First-principles data

r²SCAN run on TlCuHfSe3 (space group #63) finished: isochoric heat capacity (50 K) = 72.0 J/(mol K), isochoric heat capacity (100 K) = 115.8 J/(mol K), isochoric heat capacity (200 K) = 139.2 J/(mol K), isochoric heat capacity (298 K) = 144.6 J/(mol K), isochoric heat capacity (600 K) = 148.2 J/(mol K), isochoric heat capacity (1000 K) = 149.4 J/(mol K)